Task: estimate the BEEF-vdW result for YNi3Al4 in Im-3m.
Answer: volume of the conventional unit cell 246.6 Å³ and number of formula units Z 2

Task: estimate the r²SCAN result for DyYbHf in P-3.
Answer: volume of the conventional unit cell (72 atoms) 2153 Å³

Q: What does HSE give for CuSi4P3 in R3m?
A: The volume of the conventional unit cell (hexagonal axes, 24 atoms) is 440.6 Å³.

Task: estimate the vdW-DF3-opt2 result for Cs2HgSn3Se8 in P212121.
Answer: volume of the conventional unit cell 1846 Å³, number of atoms in the cell 56 and volume per atom 32.97 Å³

Q: What does SG4 give for Hf4TaNb3N4 in I4mm?
A: The volume of the conventional unit cell is 330.2 Å³, the number of formula units Z is 2 and the volume per atom is 13.76 Å³.

Task: estimate the GGA-PBE result for cubic BaZrO3 in Pm-3m.
Answer: volume of the conventional unit cell (Z = 1) 76.00 Å³

Q: What does r2SCAN+rVV10 give for MgZn4Se5 in P3m1?
A: The volume of the conventional unit cell is 462.8 Å³, the number of formula units Z is 2 and the volume per atom is 23.14 Å³.

Q: What does r²SCAN give for YPd2 in Cmcm?
A: The volume of the conventional unit cell is 225.2 Å³ and the number of atoms in the cell is 12.

Task: estimate the r²SCAN result for CaMg3In2 in C2/m.
Answer: volume of the conventional unit cell (24 atoms) 603.6 Å³ and volume per atom 25.15 Å³

Task: estimate the r²SCAN result for Zr4TiGa in P4/mmm.
Answer: volume of the conventional unit cell (6 atoms) 125.2 Å³

Task: estimate the EAM (force field) result for PtAu3 in P-6m2.
Answer: volume of the conventional unit cell 70.27 Å³ and number of atoms in the cell 4

Task: estimate the HSE result for Sc2ZrTaNi8Ga4 in Imm2.
Answer: volume of the conventional unit cell 450.3 Å³, number of formula units Z 2 and volume per atom 14.07 Å³

Q: What does r²SCAN give for ZrMoSi in Pnma?
A: The volume of the conventional unit cell is 202.3 Å³ and the number of atoms in the cell is 12.

Task: estimate the r2SCAN+U+rVV10 result for Tl3MoCl7 in Cm.
Answer: volume of the conventional unit cell 663.3 Å³ and number of atoms in the cell 22

Q: What does r2SCAN+rVV10 give for TiWS4 in P2?
A: The volume of the conventional unit cell (Z = 11) is 1294 Å³.

Task: estimate the r²SCAN result for Pr2Ni12P7 in P-6.
Answer: volume of the conventional unit cell (21 atoms) 266.1 Å³ and volume per atom 12.67 Å³